DFT results

We ran r2SCAN+rVV10 on CuBSe2(101) covered by GaP(110) and found that its work of separation (WoS) is 1.09 J m⁻², its shortest distance across the interface is 2.15 Å and its interfacial dipole shift is 0.0806 eV.